* NaAgZnSnS4 (I-4): r2SCAN+D3(BJ)+SOC conventional cell volume 372.3 Å³, number of atoms in the cell 16
* AgAu$_{2}$VSe$_{4}$ (No. 111): DFT-HSE06 conventional cell volume 229.0 Å³, number of formula units Z 1
* La3NiPt (C2/m): DFT-r2SCAN conventional cell volume (20 atoms) 550.4 Å³, volume per atom 27.52 Å³
* Al$_{3}$InGa$_{2}$Sb$_{6}$ (No. 1): PET-OMAD-S (machine-learned potential) conventional cell volume (Z = 1) 356.7 Å³, volume per atom 29.72 Å³
* SnGe (No. 164): GFN1-xTB (tight binding) conventional cell volume (8 atoms) 226.7 Å³, volume per atom 28.34 Å³
* orthorhombic zinc monoantimonide: r2SCAN+rVV10 conventional cell volume 384.6 Å³, number of atoms in the cell 16, volume per atom 24.04 Å³
* CaMg$_{2}$Pd$_{2}$Ge$_{2}$ (No. 166): DFT-r2SCAN conventional cell volume (hexagonal axes) 407.0 Å³, number of formula units Z 3
* YHf$_{2}$ZrN$_{5}$ (No. 63): DFT-r2SCAN conventional cell volume (36 atoms) 455.4 Å³, volume per atom 12.65 Å³
* Ba$_{2}$SbBSe$_{5}$ (No. 11): r2SCAN+rVV10 conventional cell volume (Z = 2) 545.8 Å³, volume per atom 30.32 Å³
* RbLaO$_{2}$ (No. 166): DFT-r2SCAN conventional cell volume (hexagonal axes, Z = 3) 237.2 Å³, volume per atom 19.77 Å³
* CuPt-ordered Ga$_{2}$PAs: DFT (LDA) conventional cell volume (hexagonal axes) 251.2 Å³, number of formula units Z 3
* RbMoSbO$_{6}$ (No. 46): DFT-HSE06 conventional cell volume 556.6 Å³, number of atoms in the cell 36, volume per atom 15.46 Å³
* Fe$_{2}$Co$_{2}$Ga (No. 166): PET-OMat-S (machine-learned potential) conventional cell volume (hexagonal axes, Z = 3) 176.7 Å³
* HfTi$_{2}$Si$_{3}$ (No. 5): DFT-PBEsol conventional cell volume 367.0 Å³, number of atoms in the cell 24
* O<sub>4</sub>PbPt (P2/m, no. 10): DFT-r2SCAN conventional cell volume (Z = 1) 73.83 Å³
* InSc$_{2}$Al$_{3}$N$_{6}$ (No. 38): DFT-r2SCAN conventional cell volume (Z = 2) 245.2 Å³, volume per atom 10.22 Å³